DFT results

rock-salt NaBr
functional: PBE0
Debye temperature θ_D: 216 K
measured: Debye temperature = 224 K (calorimetric, from low-temperature T^3 dependence)